Calculated properties

We ran r2SCAN on orthorhombic Ta2Pt2GeSi [Pmc21, orthorhombic] and found that its volume of the unit cell is 186.3 Å³ and its number of formula units Z is 2.

When orthorhombic CsBeH3 [Pnma, orthorhombic] is calculated with r²SCAN+rVV10, the volume of the unit cell (Z = 4) is 331.6 Å³ and the volume per atom is 16.58 Å³.

We ran r²SCAN+rVV10 on monoclinic W3Te5Se [Cm, monoclinic] and found that its volume of the unit cell is 452.4 Å³ and its number of formula units Z is 2.

We ran r²SCAN+rVV10 on NbS3-HP [P21/m] and found that its volume of the unit cell is 452.6 Å³ and its number of atoms in the cell is 24.

When rhombohedral MgSi8C8 [R-3m, rhombohedral] is calculated with HSE06, the volume of the unit cell (hexagonal axes, Z = 3) is 538.6 Å³.

When trigonal BiTeI [P3m1, trigonal] is calculated with r²SCAN+rVV10, the volume of the unit cell is 115.3 Å³, the number of formula units Z is 1 and the volume per atom is 38.43 Å³.

When tetragonal Sr2CoWO6 [I4/m, tetragonal] is calculated with PBEsol, the volume of the unit cell (Z = 2) is 242.3 Å³ and the volume per atom is 12.11 Å³.

We ran GAM on In3BSbAs3 [R3m] and found that its volume of the unit cell (hexagonal axes) is 664.7 Å³, its number of atoms in the cell is 24 and its volume per atom is 27.70 Å³.

When rhombohedral Ni4AgCuSn2 [R-3m, rhombohedral] is calculated with PBE, the volume of the unit cell (hexagonal axes) is 339.9 Å³, the number of formula units Z is 3 and the volume per atom is 14.16 Å³.

We ran r2SCAN on monoclinic LaAuOS [P21, monoclinic] and found that its volume of the unit cell is 387.8 Å³, its number of formula units Z is 4 and its volume per atom is 24.24 Å³.

When rhombohedral CdHgS2 [R3m, rhombohedral] is calculated with PBEsol, the volume of the unit cell (hexagonal axes) is 600.6 Å³ and the number of formula units Z is 6.

We ran r²SCAN+rVV10 on Li5BO4 [Pmmn] and found that its volume of the unit cell is 157.4 Å³, its number of formula units Z is 2 and its volume per atom is 7.870 Å³.